Simulation summary

monolayer Bi2Se3 on Cu(100) | r²SCAN+rVV10 (remark: the sheet didn't stay whole) | work per unit area to rigidly separate the interface: 1.781 J/m^2 | interfacial spacing: 2.055 angstrom | WF of the contact: 4.642 eV
Sc12Mg3Zr (P4/mmm, No. 123) | r²SCAN (remark: metallic, and in good metals electrons carry most of the heat) | ratio of bulk to shear moduli (K/G): 1.73 | longitudinal wave speed cL: 5.67 km/s | shear-wave speed cs: 3.24 km/s | mean sound speed: 3.60 km/s | Debye temperature (ΘD): 369 K | κL,min: 0.80 W/(m K)